r2SCAN and r2SCAN+rVV10 run on β-Cu2HgI4 in No. 121 finished: largest Pockels coefficient = 14.5 pm/V, largest n3r = 239 pm/V, largest n3r over the permittivity along the field = 26.2 pm/V
r2SCAN and r2SCAN+rVV10 run on AlInSe3 in No. 36 finished: largest Pockels coefficient = 3.66 pm/V, largest n3r = 50.8 pm/V, largest n3r over the permittivity along the field = 3.92 pm/V